Simulation summary

DFT-r2SCAN gives tetragonal IrRh$_{9}$Ti$_{2}$ (space group P4/mmm) an energy above hull of 23 meV/atom, a cohesive energy of 5.90 eV/atom, a states at Fermi level of 0.69 per eV per atom, an unenhanced Sommerfeld coefficient of 19.4 mJ/(mol K²), a density of 12.06 g/cm³ and a formation energy with spin-orbit coupling of -0.452 eV/atom.
PBEsol+DMFT predicts that Zr3NbN4 (space group Pmm2) has an electronic heat capacity coefficient γ of 7.240 mJ/(mol K²).
PBEsol+DMFT gives hexagonal InNi$_{2}$Al (space group P6$_{3}$/mmc) an electronic heat capacity coefficient γ of 4.788 mJ/(mol K²).
DFT-r2SCAN gives trigonal GeSi (space group P$\bar{3}$m1) a vibrational entropy (50 K) of 3.8 J/(mol K), a vibrational entropy (100 K) of 13.6 J/(mol K), a vibrational entropy (200 K) of 33.6 J/(mol K), a vibrational entropy (298 K) of 49.6 J/(mol K), a vibrational entropy (600 K) of 81.6 J/(mol K) and a vibrational entropy (1000 K) of 106.6 J/(mol K).
DFT-r2SCAN gives Mg8NiRh2 (space group C2/m) an energy above hull of 53 meV/atom, a cohesive energy of 2.89 eV/atom, a states at Fermi level of 0.35 per eV per atom, an unenhanced Sommerfeld coefficient of 9.0 mJ/(mol K²) and a density of 4.02 g/cm³.
DFT-r2SCAN predicts that Cu3CrSe4 (space group P-43m) has an isochoric heat capacity (50 K) of 64.0 J/(mol K), an isochoric heat capacity (100 K) of 128.8 J/(mol K), an isochoric heat capacity (200 K) of 175.2 J/(mol K), an isochoric heat capacity (298 K) of 187.2 J/(mol K), an isochoric heat capacity (600 K) of 196.8 J/(mol K) and an isochoric heat capacity (1000 K) of 198.4 J/(mol K).
PBEsol+DMFT predicts that cubic Al$_{2}$Co (space group Fm$\bar{3}$m) has an electronic heat capacity coefficient γ of 5.610 mJ/(mol K²).
DFT-r2SCAN predicts that orthorhombic Ba$_{3}$O$_{2}$F (space group Immm) has an energy above hull of 84 meV/atom, a cohesive energy of 4.92 eV/atom, a states at Fermi level of 0.26 per eV per atom, an unenhanced Sommerfeld coefficient of 3.60 mJ/(mol K²) and a density of 6.06 g/cm³.